Simulation summary

At the r2SCAN+U level, Ba3NiRuSbO9 (P-3m1, No. 164) shows an E_f of -2.25 eV/atom. According to PBE, cesium chloride (F-43m, No. 216) has an E_f of -1.93 eV/atom. When CsCl (Pm-3m) is measured, the formation enthalpy is -443.04 kJ/mol (298 K). At the PBE level, rutile HfO2 (P42/mnm) shows an E_f of -3.43 eV/atom. Measurements on HfO2 (monoclinic, P21/c) find a formation enthalpy of -1117.6 kJ/mol (298 K, combustion calorimetry). At the r2SCAN+rVV10 level, Hg2SnCl6 (I-4) shows an E_f of -0.93 eV/atom. At the r2SCAN+rVV10 level, In3AsSe3 (P6_3mc, No. 186) shows an E_f of -0.57 eV/atom. At the PBEsol level, TiRh3 (Pm-3m, No. 221) shows an E_f of -0.64 eV/atom. According to PBE, Cs3BO3 (Cmcm) (no spin) has an E_f of -1.83 eV/atom. According to r2SCAN+rVV10, tantalum dioxyfluoride (P4/mmm, No. 123) has an E_f of -3.13 eV/atom. At the r2SCAN level, La2NiPd5 (P4/mmm, No. 123) shows an E_f of -0.66 eV/atom. At the r2SCAN level, TlBi (Pm-3m, No. 221) shows an E_f of 0.12 eV/atom. According to r2SCAN, NiGeS (Pmn2_1, No. 31) has an E_f of -0.42 eV/atom. According to r2SCAN+rVV10, KNa2Cu3Sb2 (R-3m) has an E_f of -0.28 eV/atom. According to r2SCAN+U, spinel cadmium indate has an E_f of -1.78 eV/atom. According to r2SCAN, LaCuTe2 (P2_1/c, No. 14) has an E_f of -1.19 eV/atom. At the r2SCAN level, Mo2TcC3 (P-62m, No. 189) shows an E_f of -0.11 eV/atom. According to r2SCAN, LuPb3 (Pm-3m, No. 221) has an E_f of -0.22 eV/atom. According to r2SCAN, KSnAs (Pmn2_1, No. 31) has an E_f of -0.45 eV/atom. According to r2SCAN+rVV10, gallium(I) bromide (Fm-3m, No. 225) has an E_f of -0.46 eV/atom. According to LDA, CoMoS2Se2 (Cm, No. 8) has an E_f of -0.51 eV/atom. According to r2SCAN, Ga2Hf5N6 (R-3m, No. 166) has an E_f of -1.50 eV/atom. At the LDA level, IrRhPt2 (P3m1, No. 156) shows an E_f of 0.03 eV/atom. According to r2SCAN, ordered Mg0.5Hg0.5S (I-42d, No. 122) has an E_f of -0.93 eV/atom. According to r2SCAN+rVV10, TlAu3Se2 (P-3m1, No. 164) has an E_f of -0.11 eV/atom. According to r2SCAN+D4, CdI2-type GeI2 (P-3m1) has an E_f of -0.31 eV/atom. In experiments on it, the formation enthalpy is -92 kJ/mol (298 K).